{"formula": "monoclinic Ga2Au3Te4", "sg": "C2/c, no. 15", "xc": "r2SCAN+rVV10", "mean Bader basin volume V_Bader of Au [Å3]": 25.4, "mean Bader basin volume V_Bader of Ga [Å3]": 16.2, "mean Bader basin volume V_Bader of Te [Å3]": 37.8}
{"formula": "K8Cr4UO18(NO3)2", "sg": "P-1", "xc": "HSE", "calculated band-gap energy [eV]": 4.24}
{"formula": "monoclinic Y5La11O24(110)", "sg": "C2, no. 5", "case": "LaO2 termination above Y2O2, LaO2 and LaO3 and, on the other side, La3O4 termination above LaO2", "xc": "r²SCAN", "average surface energy [J/m^2]": 0.96, "energy of the lowest unoccupied surface state below the CBM [eV]": 0.37, "azimuthally averaged mean surface stress (tensile > 0) [N/m]": 0.4}
{"formula": "monoclinic VAg2PO6", "sg": "C2/m, no. 12", "case": "under biaxial strain of +2% in the (100) plane", "xc": "GLLB-SC", "conduction-band effective mass [m_e]": 4.85}
{"formula": "rooseveltite (BiAsO4)", "case": "point defect V_As", "xc": "r2SCAN with HSE06 band edges", "zero-phonon energy for hole capture at a centre of charge -2 [eV]": 2.55}
{"formula": "trigonal Cr2MnO8", "sg": "P-3, no. 147", "xc": "HSE", "calculated band-gap energy [eV]": 2.79}
{"formula": "tetragonal Cu3Ba2O4F2", "sg": "I4/mmm, no. 139", "case": "absolute temperature 300 K", "xc": "r²SCAN", "frequency at 50% cumulative lattice thermal conductivity for 100 nm grains [cm^-1]": 138, "frequency at 90% cumulative lattice thermal conductivity for 100 nm grains [cm^-1]": 452}
{"formula": "orthorhombic Sb6O15S2(010)", "sg": "Ccc2, no. 37", "case": "O termination above Sb, from the bulk band edges", "xc": "r²SCAN", "conduction band minimum below the vacuum level [eV]": 2.93}
{"formula": "monoclinic Sn3Zr2Se10", "sg": "C2/m, no. 12", "case": "two-dimensional crystal, 1 monolayer", "xc": "rVV10", "conduction band minimum below the vacuum level [eV]": 5.45}
{"formula": "rhombohedral Mg2BrCl3", "sg": "R-3m, no. 166", "case": "point defect V_Cl", "xc": "HSE", "remark": "further charges may be stable", "(+/0) defect level above the top of the valence band [eV]": 4.57, "(+/0) defect level below the bottom of the conduction band [eV]": 1.95, "(0/-) defect level above the top of the valence band [eV]": 4.94, "(0/-) defect level below the bottom of the conduction band [eV]": 1.58}
{"formula": "trigonal AgMoAsS", "sg": "P3m1, no. 156", "xc": "AFQMC on cohesion (against r2SCAN+rVV10)", "AFQMC correction to E_coh [eV per atom]": 0.12}
{"formula": "chalcopyrite CdGeP2", "sg": "I-42d", "case": "Cd 3d core level, reference: cadmium, in space group 194", "xc": "r²SCAN", "binding energy E_B (E_VBM = 0) [eV]": 404.49, "core-level binding energy shift [eV]": -0.71, "initial-state term of the binding energy shift ΔE_B [eV]": -1.26, "final-state contribution to the core-level shift [eV]": 0.55}
{"formula": "tetragonal NbTiY2Si2", "sg": "P-4m2, no. 115", "xc": "PET-OMat-S (machine-learned potential)", "polycrystalline shear modulus in the Voigt-Reuss-Hill approximation [GPa]": 41.06, "Young's modulus (Voigt–Reuss–Hill average) [GPa]": 106.8, "elastic tensor component C11 [GPa]": 123.3, "elastic tensor component C12 [GPa]": 96.53, "elastic tensor component C13 [GPa]": 55.93, "elastic tensor component C33 [GPa]": 141.9}
{"formula": "LaInO3", "sg": "P63/mmc", "xc": "r²SCAN", "effective mass of conduction electrons within the a–b plane [m_e]": 0.38, "electron effective mass along c [m_e]": 0.51}
{"formula": "Ti3Mo2Si2C7", "sg": "R3m", "case": "-2.25% biaxial strain in the (0001) plane", "xc": "r²SCAN", "min. optical phonon freq. at Γ (imag. as negative) [cm^-1]": 25.16}
{"formula": "orthorhombic Ni2Si", "xc": "PBE0", "K_0 [GPa]": 207, "measured": "bulk modulus = 147 GPa (Pbnm, third-order Birch-Murnaghan fit to 75 GPa, X-ray diffraction)"}
{"formula": "monoclinic Zn2CdSe3", "sg": "Cc, no. 9", "xc": "r2SCAN+rVV10", "distance between the nearest zinc and selenium atoms [angstrom]": 2.43, "distance between the nearest cadmium and selenium atoms [angstrom]": 2.62}
{"formula": "monoclinic YAgRbBr5", "sg": "C2/c, no. 15", "xc": "r2SCAN+rVV10", "convex hull distance ΔE_hull [meV/atom]": 48, "atomisation energy per atom [eV per atom]": 3.63, "ρ_calc [g/cm³]": 4.13}
{"formula": "monoclinic Tm5B2O6F9", "sg": "C2/c, no. 15", "xc": "r²SCAN", "formation enthalpy [eV per atom]": -4.03}
{"formula": "tetragonal SnCu4Te4", "sg": "I-42m, no. 121", "xc": "r²SCAN", "min. optical phonon freq. at Γ (imag. as negative) [cm^-1]": 32.07}
{"formula": "cubic In3Mg", "sg": "Pm-3m, no. 221", "xc": "r²SCAN", "Eliashberg coupling constant λ": 0.58, "partial λ of the lowest three phonon branches relative to λ_tot [%]": 42, "superconducting transition temperature [K]": 1.1, "T_c (anisotropic) [K]": 1.1, "T_c^McMillan [K]": 1.3, "Tc (Allen-Dynes) [K]": 1.3}
{"formula": "RbVF4·2H2O", "sg": "C2/c", "xc": "r2SCAN+U", "frequency of the highest phonon mode [cm^-1]": 3359, "maximum longitudinal phonon frequency at the Gamma point [cm^-1]": 3359, "average phonon frequency ⟨ω⟩ [cm^-1]": 763, "T_D derived from the average phonon frequency [K]": 1463, "widest phononic band gap [cm^-1]": 1539, "E_ZPE [meV/atom]": 141.9}
{"formula": "amorphous In14.3Sn12.1Si9.3O64.3", "xc": "r2SCAN+rVV10", "remark": "a learned potential made the glass", "density d [g/cm³]": 5.63}
{"formula": "monoclinic ZnHgTe2", "sg": "Cm, no. 8", "xc": "r2SCAN+rVV10", "B/G": 2.59, "longitudinal sound velocity v_L [km/s]": 3.22, "transverse speed of sound [km/s]": 1.63, "v_m [km/s]": 1.82, "Debye temperature θ_D [K]": 172, "κ_min [W/(m K)]": 0.36}